First-principles data

P2Se (P21/m, No. 11) by r²SCAN+D3(BJ) → computed E_gap 0.31 eV
MnRuRhGe (F-43m) by HSE06 hybrid DFT → computed E_gap 0.00 eV
MoTiS4 (R3m, No. 160) by HSE06+D3(BJ) → computed E_gap 0.00 eV
Al7InN5AsP2 (Pm, No. 6) by HSEsol → computed E_gap 0.36 eV
Ag2ICl4 (C2/m, No. 12) by HSE06 hybrid DFT → computed E_gap 0.00 eV
InAlSb2 (I-42d) by HSE06+D3 → computed E_gap 1.57 eV
ZnGeAs2 (Pna21) by HSE06 hybrid DFT → computed E_gap 1.05 eV; vs experiment: ZnGeAs2 (chalcopyrite, I-42d): band gap = 1.15 eV (300 K)
Ag2BaS2 (I41/amd, No. 141) by HSE06 hybrid DFT → computed E_gap 3.07 eV